orthorhombic lead(II) oxide [Amm2] was studied in HSE06 hybrid DFT, where its calculated E_g equals 2.42 eV. Experiment gives PbO (phase not stated) a band gap of 2.8 eV.
Within HSE06 hybrid DFT, a random alloy of ZnSnAs1.5P0.5 [I-42d] is found to have a calculated E_g of 0.99 eV.
hexagonal K6MnSe4 (potassium manganese selenide) [P63mc] was studied in HSE06 hybrid DFT, where its calculated E_g equals 2.58 eV.
Within r2SCAN meta-GGA, Mn3Ni7Ge2 [I4/mmm] is found to have a calculated E_g of 0.00 eV.
Within HSE12s, the (100) face of tetragonal MgZrRh intermetallic [P4/nmm] (6.5 Å thin film) is found to have a calculated E_g of 0.00 eV.
Co2Au3In2Bi [Pmm2] was studied in MS-PBEl, where its calculated E_g equals 0.00 eV.
Within DD-RSH-CAM, In4P3As [P3m1] (+0.8% uniaxial strain along [0001]) is found to have a calculated E_g of 1.00 eV.
Within HSE06 hybrid DFT, Ge4Se9 [Pca21] is found to have a calculated E_g of 2.28 eV.
Cu2ZnGeTeS3 [Cm] was studied in HSE06 hybrid DFT, where its calculated E_g equals 1.21 eV.
The (010) face of orthorhombic In2VO5 (indium vanadium oxide) [Cmcm] (10.7 Å thin film) was studied in HSE06 hybrid DFT (remark: doubtful), where its calculated E_g equals 0.32 eV.
orthorhombic NbMnFe intermetallic [Imma] was studied in revTPSS, where its calculated E_g equals 0.00 eV.
Within vdW-DF-cx, hexagonal potassium phosphide [P63/mmc] ((0001) in-plane biaxial strain of +3.6%) is found to have a calculated E_g of 0.23 eV.
Within HSE06 hybrid DFT, monoclinic Tl4TeSe3 [C2/c] is found to have a calculated E_g of 0.58 eV.
Within HSE06 hybrid DFT, alluaudite-type NaMn3(HPO4)2(PO4) is found to have a calculated E_g of 4.92 eV.
Within HSE06 hybrid DFT, Tl3PaU3S8 [R-3m] is found to have a calculated E_g of 0.63 eV.
Within HISS, β-Al2TiO5 [Cmcm] is found to have a calculated E_g of 5.72 eV.
monoclinic Tl2ErBiS4 (thallium erbium bismuth sulfide) [P2/m] was studied in r2SCAN+rVV10 (remark: 4f levels left out), where its calculated E_g equals 0.96 eV.
Within M08-HX, tetragonal Ga2AlP3 (gallium aluminum phosphide) [I-4m2] is found to have a calculated E_g of 4.02 eV.
Within r2SCAN meta-GGA, BaCuAlSi2S7 [P31] is found to have a calculated E_g of 1.85 eV.
triclinic C12H16F6N2O4V2 [P-1] was studied in HSE06 hybrid DFT, where its calculated E_g equals 2.95 eV.
Within TASK, rhombohedral Mg2InSbO6 [R3] (+2% uniaxial deformation along [0001]) is found to have a calculated E_g of 3.95 eV.
Within r2SCAN meta-GGA, tetragonal Ca2RhN2 (calcium rhodium nitride) [I4/mmm] is found to have a calculated E_g of 0.00 eV.
monoclinic Cs4Bi2CuCl12 (cesium bismuth copper chloride) [C2/m] was studied in HSE06 hybrid DFT, where its calculated E_g equals 1.93 eV.
Within HSE06 hybrid DFT, monoclinic Ca5YbO6 (calcium ytterbium oxide) [C2/m] is found to have a calculated E_g of 1.42 eV.